First-principles data

According to MVS, $\mathrm{S_{N}}$ in Hf$_{6}$NO [#163] (substituted fraction x = 1/4) has a density of states within about 0.4 eV of the Fermi level of 0.439 states/eV per atom. According to r2SCAN meta-GGA, BaGa(BO$_{3}$)F$_{2}$ [#176] has a rms displacement along one axis at 298 K (Ba) of 0.090 Å, a rms displacement along one axis at 298 K (Ga) of 0.077 Å, a rms displacement along one axis at 298 K (B) of 0.080 Å, a rms displacement along one axis at 298 K (O) of 0.092 Å and a rms displacement along one axis at 298 K (F) of 0.113 Å. At the HSE06 hybrid DFT level, Bi2(CO3)3 [I213] shows a calculated least direct gap of 5.19 eV, a calculated band gap with spin-orbit coupling of 4.25 eV and a calculated least direct gap with spin-orbit coupling of 4.33 eV. At the DFT (PBEsol) level, AgCuTlInS4 [I-4] shows an elastic constant C44 of 28.07 GPa, a Poisson's ratio (Hill average) of 0.365, a longitudinal speed of sound in a polycrystal of 4.030 km/s, a transverse speed of sound in a polycrystal of 1.859 km/s and an elastic Debye temperature of 220.1 K. At the DFT (PBEsol) level, Zr$_{3}$Ti$_{2}$Fe$_{2}$Pd$_{4}$Sn$_{5}$ [#137] shows a largest atomic moment of 1.16 μB, a magnetisation of 0.00 T, a size of the spin polarisation at Fermi level of 0.00 % and a lead of parallel spins over the best other order of -12 meV per magnetic atom. At the r²SCAN+rVV10 level, KNa$_{5}$I$_{6}$ [#12] shows a mean Bader basin volume (K) of 21.1 Å³, a mean Bader basin volume (Na) of 10.4 Å³ and a mean Bader basin volume (I) of 56.6 Å³. At the DD-RSH-CAM level, Ba$_{3}$W$_{2}$O$_{9}$ [#166] shows a calculated smallest direct gap of 5.384 eV. At the DFT (PBEsol) level, Ga$_{2}$Te$_{2}$S [#9] (temperature: 300) shows a lattice thermal conductivity in its best direction at 300 K by the Boltzmann equation in PBEsol of 4.17 W/(m K), a mean lattice thermal conductivity with one isotope of each element at 300 K by the Boltzmann equation in PBEsol of 3.32 W/(m K), a share of the heat-carrying phonons' scattering that is by four-phonon collisions at 300 K by the Boltzmann equation in PBEsol of 11.7 %, a free path beyond which half of the heat is carried at 300 K by the Boltzmann equation in PBEsol of 58.9 nm, a lattice thermal conductivity along a at 300 K by the Boltzmann equation in PBEsol of 3.57 W/(m K) and a lattice thermal conductivity along b at 300 K by the Boltzmann equation in PBEsol of 2.58 W/(m K).